Computed values

crystal; space group; case; method; remark; formation energy [eV per atom]; lab value
Li2ScNpSe4; P2/m; -; r2SCAN; -; -1.77; -
Zr2N; P42/mnm; -; SevenNet-0 (machine-learned potential); -; -1.23; -
CaPdAuBi; F-43m; -; r2SCAN; -; -0.55; -
Y2Co3RuGe4; P-4m2, No. 115; -; r2SCAN; -; -0.60; -
Li3Fe2O5; C2/c, No. 15; -; r2SCAN+U; -; -1.86; -
Ba2Cu7(AsO4)6; P-1, No. 2; -; r2SCAN+U; -; -1.51; -
Hf2ZrSiSe8; P-42m, No. 111; -; SevenNet-0 (machine-learned potential); -; -0.93; -
Au8Sn; I4/mmm, No. 139; -; vdW-DF2; -; 0.02; -
Li2Au2SeS; C2/m, No. 12; 2/2 SL; TM; doubtful: it includes the strain energy of another functional's geometry; -0.54; -
Ir3Zn; R-3m; -; r2SCAN; -; -0.07; -
LiAg2Si; Fm-3m, No. 225; -; HSE06; -; -0.09; -
BaAu6Ge2; P4/mmm, No. 123; -; r2SCAN; -; -0.29; -
Fe6GaSi; P-6m2, No. 187; -; WC; doubtful: it includes the strain energy of another functional's geometry; -0.20; -
Tl3CeNp2S6; C2/m; -; r2SCAN+rVV10; -; -1.55; -
MgSc5Ni3Au3; Imm2, No. 44; -; MS-B86bl; doubtful: it includes the strain energy of another functional's geometry; -0.63; -
Ba3SrTaNbO9; P3m1, No. 156; -; HSE06; -; -3.04; -
La4NiPdSn8; Cm; -; r2SCAN; -; -0.77; -
IrIn2; I4/mcm, No. 140; -; PBEsol; -; -0.15; -
BeTiF6; Fm-3m, No. 225; spin polarization neglected; PBE0; -; -3.40; -
Cs3AgMn2Cl9; P-3m1, No. 164; -; r2SCAN+U+rVV10; -; -1.77; -
NaMgAs; F-43m, No. 216; -; PBEsol; -; -0.53; -
In5Ga2Sb7; R3m; -; LDA; doubtful: it includes the strain energy of another functional's geometry; -0.08; -
Ag2Au2AsF; Fdd2, No. 43; -; PBEsol; -; -0.12; -
Pt2Si (diplatinum silicide); I4/mmm, No. 139; -; r2SCAN; -; -0.77; formation enthalpy -213.4 kJ/mol, or -0.73719 eV/atom
Hf3Zr6Pb2C6; P-31m, No. 162; -; r2SCAN; -; -0.84; -
Rb2LiNbS4; P-1, No. 2; -; r2SCAN+rVV10; -; -1.44; -
Au8Zn3In2; Cmmm; -; r2SCAN; -; -0.15; -
YAc(AsO4)2; I-4; -; r2SCAN; -; -2.58; -
Ba2CaO3; P-3m1, No. 164; -; PBE0; -; -2.65; -
L12 NbRu3; Pm-3m; -; MACE-MPA-0 (machine-learned potential); -; -0.11; -
Hf3Ta2Ge3; P63/mcm, No. 193; -; PBEsol; -; -0.67; -
Ba6Mo3O14; P3, No. 143; -; r2SCANh; -; -2.68; -